{"compound": "KAgCO3", "space_group": "Ibca", "method": "DFT (r2SCAN)", "bulk modulus [GPa]": 39}
{"compound": "ScZrIr6", "space_group": "P4/mmm", "method": "DFT (r2SCAN)", "absorption of a small sphere in water (400 to 700 nm) [μm²/μm³]": 12, "absorption of a small sphere in water (700 to 1350 nm) [μm²/μm³]": 3.9}
{"compound": "cubic Si(111)/cubic Ge(111) stack", "method": "r²SCAN+rVV10", "work of separation [J/m²]": 3.20, "shortest distance across [Å]": 2.40}
{"compound": "LiCaCrF6", "space_group": "P-31c", "method": "r²SCAN+U", "elastic constant (C11) [GPa]": 112, "elastic constant (C12) [GPa]": 47.0, "elastic constant (C13) [GPa]": 54.7, "elastic constant (C33) [GPa]": 99.4, "elastic constant (C44) [GPa]": 49.2, "elastic constant (C15) [GPa]": 15.4}
{"compound": "Cd31SnSe24S8", "space_group": "Cm", "system": "(100) face", "method": "DFT (r2SCAN)", "surface energy [J/m2]": 0.3}
{"compound": "C18H15N3O", "space_group": "P21", "method": "r²SCAN+rVV10", "calculated band gap [eV]": 3.1}
{"compound": "In2Al4N5As", "space_group": "P3m1", "system": "Ga replacing In (Ga_In) (site 1 of 2), 1 in 6", "method": "DFT (PBEsol)", "substitution energy [eV]": -1.4}
{"compound": "Sc5SiSe4", "space_group": "I4/m", "system": "(100) surface, ending in Se over Sc and, on the other side, ending in ScSe over ScSi", "method": "DFT (r2SCAN)", "mean surface energy [J/m²]": 0.80, "mean tensile surface stress averaged over directions [N/m]": 1.2}
{"compound": "CuZnGaSe3", "space_group": "C222_1", "method": "r²SCAN+rVV10", "bulk modulus [GPa]": 71}
{"compound": "HgCd2Te3", "space_group": "Cc", "method": "r²SCAN+rVV10", "lattice thermal conductivity along a at 300 K by the Boltzmann equation in r2SCAN [W/(m K)]": 0.93, "lattice thermal conductivity along b at 300 K by the Boltzmann equation in r2SCAN [W/(m K)]": 0.80, "lattice thermal conductivity along c at 300 K by the Boltzmann equation in r2SCAN [W/(m K)]": 0.91, "free path beyond which half of the heat is carried at 300 K by the Boltzmann equation in r2SCAN [nm]": 45.7, "mean lattice thermal conductivity with one isotope of each element at 300 K by the Boltzmann equation in r2SCAN [W/(m K)]": 0.89, "share of the heat-carrying phonons' scattering that is by four-phonon collisions at 300 K by the Boltzmann equation in r2SCAN [%]": 32.6}
{"compound": "Ca2CuRh3O8", "space_group": "Cm", "system": "at 300 K", "method": "DFT (r2SCAN)", "median free path (heat carriers) [nm]": 68, "median speed (heat carriers) [km/s]": 2.9, "median lifetime (heat carriers) [ps]": 18}
{"compound": "BiZrO4", "space_group": "P-1", "method": "r²SCAN+D4", "magnetic moment [μB/atom]": 0.0}
{"compound": "Hf3PtAl3Ge2", "space_group": "P-62m", "method": "DFT (r2SCAN)", "nearest neighbours (Pt–Al) [Å]": 2.55, "nearest neighbours (Al–Ge) [Å]": 2.62, "nearest neighbours (Hf–Pt) [Å]": 2.74}
{"compound": "MgTiRhAl", "space_group": "F-43m", "system": "holes", "method": "HSE06+SOC", "Seebeck coefficient at 900 K (doping 1e+18 per cm³) [μV/K]": 396, "Seebeck coefficient at 900 K (doping 1e+19 per cm³) [μV/K]": 660, "Seebeck coefficient at 900 K (doping 1e+20 per cm³) [μV/K]": 477, "Seebeck coefficient at 900 K (doping 1e+21 per cm³) [μV/K]": 280}
{"compound": "K2UPuO6", "space_group": "Fm-3m", "method": "hybrid DFT (HSE06)", "calculated least direct gap [eV]": 3.14}
{"compound": "FeCd2", "space_group": "Cmcm", "system": "on the lattice of FeZn2", "method": "SevenNet-0 (machine-learned potential)", "remark": "without LO-TO splitting", "highest zone-center phonon [cm-1]": 328}
{"compound": "Cr(110) bonded to thortveitite-type Sc2Si2O7(111)", "method": "r²SCAN+rVV10 with HSE06 band edges", "remark": "the interface didn't stay intact", "electron barrier [eV]": 1.83}
{"compound": "Ca2Ir2Sb", "space_group": "C2/c", "method": "DFT (r2SCAN)", "shear modulus [GPa]": 40.5, "Young's modulus [GPa]": 106, "Poisson ratio": 0.31, "density [g/cm³]": 8.83, "hydrostatic bulk modulus [GPa]": 88.4, "universal anisotropy index": 0.36}
{"compound": "Mn2RhPd9", "space_group": "P4/mmm", "method": "DFT (r2SCAN)", "remark": "metallic, and in good metals electrons carry most of the heat", "bulk over shear modulus": 2.61, "longitudinal sound speed [km/s]": 4.91, "transverse sound speed [km/s]": 2.47, "mean sound speed [km/s]": 2.77, "Debye temperature [K]": 336, "minimum lattice thermal conductivity [W/(m K)]": 0.91}
{"compound": "Ba2PdAu3Bi4", "space_group": "P-4m2", "method": "r²SCAN+rVV10", "calculated band gap with spin-orbit coupling [eV]": 0.00}
{"compound": "K2TlFeF6", "space_group": "P2_1/c", "method": "r²SCAN+U", "mean Bader charge (K) [e]": 0.90, "mean Bader charge (Tl) [e]": 0.88, "mean Bader charge (Fe) [e]": 2.13, "mean Bader charge (F) [e]": -0.80}
{"compound": "In0.5Zn0.35Al0.15O1.325 glass", "method": "r²SCAN+rVV10", "remark": "a learned potential made the glass", "density [g/cm³]": 5.992, "Young's modulus [GPa]": 108, "mean coordination of the cations": 4.97, "mean bond length [Å]": 2.063, "formation energy [eV/atom]": -1.93}
{"compound": "UOsB4", "space_group": "Cmmm", "method": "AM05+SOC", "remark": "doubtful: the average over energy may be far from the value at the Fermi level itself, and can even change the other way", "density of states within about 0.4 eV of the Fermi level [states/eV per atom]": 0.763}
{"compound": "KNa2POS3", "space_group": "Cm", "method": "DFT (r2SCAN)", "lattice constant a [Å]": 7.748, "lattice constant b [Å]": 9.556, "lattice constant c [Å]": 5.748, "density [g/cm³]": 2.156, "mean distance to the nearest neighbour [Å]": 2.101, "β of the conventional cell [°]": 124.3}